Na4Cr3Mn3O12 (F222, no. 22)
functional: PBE+U
unit cell volume: 954.8 Å³
number of formula units Z: 4
volume per atom: 10.85 Å³

GeSi4As (R-3m, no. 166)
functional: r²SCAN+D4
unit cell volume (hexagonal axes): 767.9 Å³
number of atoms in the cell: 36

HfNi6Si4 (P-6m2, no. 187)
functional: r²SCAN
unit cell volume: 131.4 Å³
number of atoms in the cell: 11

ScGaTe3 (Cmc21, no. 36)
functional: BEEF-vdW
unit cell volume: 675.1 Å³
number of atoms in the cell: 20
volume per atom: 33.75 Å³

PdCuAsO (P4/nmm, no. 129)
functional: r²SCAN
unit cell volume: 132.1 Å³
number of formula units Z: 2
volume per atom: 16.51 Å³

Nd3Mn4Sn4 (Immm, no. 71)
functional: r²SCAN
unit cell volume: 522.9 Å³
number of formula units Z: 2

SnSi3 (Fmm2)
functional: PBEsol
unit cell volume: 392.5 Å³
number of formula units Z: 4

Sc8N7 (Fm-3m, no. 225)
functional: r²SCAN
unit cell volume: 731.4 Å³
number of atoms in the cell: 60